Calculated properties

Q: What does hybrid DFT (HSE06) give for CaCo2Si2 in I4/mmm?
A: The density of states within about 0.2 eV of the Fermi energy is 0.220 states/eV per atom.